{"formula": "chalcopyrite CuGaTe2", "sg": "I-42d", "xc": "r2SCAN meta-GGA", "conventional cell volume (16 atoms) [Å³]": 437.1, "volume per atom [Å³]": 27.32}
{"formula": "AlAs4Ga2Y", "sg": "Pm, #6", "xc": "MACE-MPA-0 (machine-learned potential)", "unit cell volume (8 atoms) [Å³]": 208.5}
{"formula": "Sc2AlGaN4", "sg": "P3m1", "xc": "MACE-MPA-0 (machine-learned potential)", "cell volume V (24 atoms) [Å³]": 305.6}
{"formula": "Cd2Pr", "sg": "P6/mmm, #191", "xc": "r2SCAN meta-GGA", "remark": "doubtful: it relaxed to a cell whose proportions differ from the given one's by over 8%", "unit cell volume [Å³]": 77.44, "number of atoms in the cell": 3, "volume per atom [Å³]": 25.81}